| compound | space group | case | theory | remark | result |
|---|---|---|---|---|---|
| O3-sodium cobalt oxide | R-3m, #166 | uniaxially strained by +2.4% along [1-100], zero transverse strain | PBEsol | - | energy relative to the unstrained cell 5.287 meV/atom; uniaxial stress, positive in tension 7.553 GPa |
| sudburyite (PdSb) | P63/mmc | +1% biaxial strain in the (0001) plane | PET-OMAD-S (machine-learned potential) | - | energy relative to the unstrained cell 1.798 meV/atom; mean in-plane stress, positive in tension 1.413 GPa |
| orthorhombic silicon disulfide | - | (100) biaxial strain, ε = -1.2% | LDA | - | energy relative to the unstrained cell 1.713 meV/atom; mean in-plane stress, positive in tension -1.031 GPa |
| Mg2Si | Fm-3m | -2.4% biaxial strain in the (001) plane, other dimensions held | PBEsol | - | energy relative to the unstrained cell 12.38 meV/atom; mean in-plane stress, positive in tension -3.859 GPa |
| gallium arsenide | - | (001) biaxial strain, ε∥ = +2.4%, ε⊥ = 0 | r2SCAN | - | energy relative to the unstrained cell 13.15 meV/atom; mean in-plane stress, positive in tension 3.652 GPa |
| hexagonal diamond silicon | P63/mmc, #194 | uniaxially strained by +1.5% along [11-20], zero transverse strain | SCC-DFTB (tight binding) | - | energy relative to the unstrained cell 2.603 meV/atom; uniaxial stress, positive in tension 2.703 GPa |
| fluorite-type CoSi2 | Fm-3m | -1% uniaxial strain along [110] | GFN1-xTB (tight binding) | - | energy relative to the unstrained cell 0.537 meV/atom; uniaxial stress, positive in tension -1.205 GPa |
| rhombohedral Sb | R-3m | +2% biaxial strain in the (10-10) plane | PBE | - | energy relative to the unstrained cell 4.615 meV/atom; mean in-plane stress, positive in tension 1.098 GPa |
| CrMnPGe | Cm | -3% uniaxial strain along [100] | MACE-MPA-0 (machine-learned potential) | doubtful: it relaxed to a cell whose proportions differ from the given one's by over 8% | energy relative to the unstrained cell 3.120 meV/atom; uniaxial stress, positive in tension -2.665 GPa |